crystal  symmetry  functional  result
monoclinic NpYBa₂S₆  P2₁/c  r²SCAN+rVV10  unit-cell volume (20 atoms) 542.4 Å³; volume per atom 27.12 Å³
rhombohedral In₅BN₆  R3  DFT (PBEsol)  unit cell volume (hexagonal axes, 36 atoms) 479.1 Å³